Nb<sub>6</sub>Sn<sub>2</sub>As (P-62m, #189) was studied in r2SCAN meta-GGA, where its formation energy equals -0.29 eV/atom.
TaSi2 on InAlAs2(001) was studied in r2SCAN meta-GGA, where its specific interfacial energy equals 1.54 J m⁻².
Within r2SCAN+rVV10, Si<sub>2</sub>NCl<sub>5</sub> (P2<sub>1</sub>/c, #14) is found to have a hole effective mass at 5° from the c* axis of 7.2 m0, a hole band mass in a direction inclined at 5° to [100] of 11 m0 and a hole eff. mass (b direction) of 32 m0.
Within r2SCAN+U, KCrUO<sub>6</sub> (P2<sub>1</sub>/c, #14) is found to have a convex hull distance ΔE<sub>hull</sub> of 0.0 meV per atom and a mass density of 5.03 g/cm³.
Ga<sub>2</sub>AsSb (P3m1, #156) (under uniaxial strain of -1.2% in the [11-20] direction) was studied in r2SCAN meta-GGA, where its unit-cell edge length a equals 4.167 Å, its c lattice constant equals 13.75 Å, its mass density equals 5.443 g/cm³, its mean distance to the closest neighbouring atom equals 2.519 Å, its minimum first-shell distance around Ga equals 2.460 Å and its largest Ga–ligand distance in the first coordination shell equals 2.665 Å.
NiSnF<sub>6</sub> (R-3, #148) (T = 600 K) was studied in r2SCAN+U, where its κ<sub>lat</sub> equals 3.5 W m⁻¹ K⁻¹, its monoisotopic lattice thermal conductivity equals 3.5 W m⁻¹ K⁻¹, its κ<sub>L</sub> at 100 nm grain size equals 3.0 W m⁻¹ K⁻¹, its phonon thermal diffusivity equals 1.1 mm²/s, its heat capacity at constant volume (C<sub>v</sub>) equals 3.04 MJ/(m³ K) and its heat-capacity-weighted anharmonic linewidth-to-frequency ratio in percent equals 5.9.
Electrons in the conduction band of La<sub>2</sub>AgGaS<sub>5</sub> (Cmc2<sub>1</sub>, #36) was studied in r2SCAN+SOC, where its thermopower at 300 K for a doping level of 1e+18 cm⁻³ equals -532 μV K⁻¹, its thermopower at 300 K for a doping level of 1e+19 cm⁻³ equals -336 μV K⁻¹, its thermopower at 300 K for a doping level of 1e+20 cm⁻³ equals -150 μV K⁻¹ and its thermopower at 300 K for a doping level of 1e+21 cm⁻³ equals -25 μV K⁻¹.
Within HSE06 hybrid DFT, Ir4As4TeSe3 (R3) is found to have a median ħω of optical transitions of 4.918 eV and a mixing energy relative to IrAsTe and IrAsSe in the P213 structure of 22.45 meV per atom.